Computed values

| compound | symmetry | theory | result |
|---|---|---|---|
| PtPdIrRh | R3m, No. 160 | DFT-r2SCAN | energy above hull 60 meV/atom; cohesive energy 5.56 eV/atom; states at Fermi level 1.29 per eV per atom; unenhanced Sommerfeld coefficient 12.16 mJ/(mol K²); density 17.04 g/cm³; formation energy with spin-orbit coupling 0.011 eV/atom |
| ZnSc2Se | Cmcm, No. 63 | DFT-r2SCAN | energy above hull 18 meV/atom; cohesive energy 4.12 eV/atom; states at Fermi level 0.64 per eV per atom; unenhanced Sommerfeld coefficient 6.04 mJ/(mol K²); density 4.90 g/cm³ |
| MnNb2Si2 | C2/m, No. 12 | DFT-r2SCAN | energy above hull 73 meV/atom; cohesive energy 5.64 eV/atom; states at Fermi level 0.35 per eV per atom; unenhanced Sommerfeld coefficient 4.20 mJ/(mol K²); density 6.70 g/cm³ |
| Pt3HoBa4O12 | C2/m, No. 12 | DFT-r2SCAN | energy above hull 7 meV/atom; states at Fermi level 0.40 per eV per atom; unenhanced Sommerfeld coefficient 19.0 mJ/(mol K²); density 8.23 g/cm³; net moment without 4f moments 0.95 μB per formula unit; formation energy with spin-orbit coupling -2.134 eV/atom |
| CsFePuS3 | P21/m | r2SCAN+rVV10 | energy above hull 34 meV/atom; cohesive energy 4.59 eV/atom; states at Fermi level 0.12 per eV per atom; unenhanced Sommerfeld coefficient 1.74 mJ/(mol K²); density 5.15 g/cm³; formation energy with spin-orbit coupling -1.483 eV/atom |
| In2AgNi | Imm2, No. 44 | DFT-r2SCAN | energy above hull 102 meV/atom; cohesive energy 3.14 eV/atom; states at Fermi level 0.47 per eV per atom; unenhanced Sommerfeld coefficient 4.44 mJ/(mol K²); density 8.74 g/cm³ |
| AlAuHf | P-6m2, No. 187 | DFT-r2SCAN | energy above hull 30 meV/atom; cohesive energy 5.06 eV/atom; states at Fermi level 0.43 per eV per atom; unenhanced Sommerfeld coefficient 3.03 mJ/(mol K²); density 12.38 g/cm³; formation energy with spin-orbit coupling -0.627 eV/atom |
| AgAu2InTe4 | I-42m | r2SCAN+rVV10 | energy above hull 110 meV/atom; cohesive energy 3.03 eV/atom; states at Fermi level 0.61 per eV per atom; unenhanced Sommerfeld coefficient 11.52 mJ/(mol K²); density 7.49 g/cm³; formation energy with spin-orbit coupling -0.090 eV/atom |